## monoclinic ordered CsK₀.₅Na₁.₅H₂F (#5)
DFT (PBEsol) results
remark: doubtful: the cell and its end members may not have kept one structure
energy of mixing ΔE_mix (reference states: CsNa₂H₂F and CsK₂H₂F, both in space group Immm): 11.86 meV atom⁻¹